DFT results

| compound | symmetry | theory | result |
|---|---|---|---|
| rhombohedral Tl$_{2}$O | R$\bar{3}$m | rev-vdW-DF2 | volume of the unit cell (hexagonal axes) 419.7 Å³; number of atoms in the cell 18 |
| orthorhombic Ga$_{2}$Al$_{3}$P$_{4}$As | Imm2 | r2SCAN | volume of the unit cell 417.7 Å³; number of formula units Z 2; volume per atom 20.89 Å³ |
| monoclinic In$_{3}$AlSb$_{4}$ | Pm | PBE | volume of the unit cell 557.5 Å³; number of formula units Z 2 |
| monoclinic NaNi$_{2}$CoO$_{6}$ | P2/m | r²SCAN+U+rVV10 | volume of the unit cell 436.8 Å³; number of formula units Z 4 |